crystal & symmetry & functional & calculated excess of the optical onset over the energy gap [eV] & lowest photon energy with direct absorption coefficient α$_{dir}$ ≥ 10 μm⁻¹ [eV] & direct optical absorption coefficient α at λ = 589 nm [per μm] & maximum theoretical PV efficiency for a 0.5-micrometer-thick absorber (direct absorption only) [%] \\
\hline
bismuth copper palladium sulfide (BiCuPdS$_3$) & P2$_1$2$_1$2$_1$ & r2SCAN shifted to the HSE06 gap & 0.13 & 1.60 & 42 & 29.8 \\
bismuth scandium iridium oxide (BiSc$_2$IrO$_8$) & Cmmm & r2SCAN shifted to the HSE06 gap & 0.13 & 2.42 & 0.00 & 17.1 \\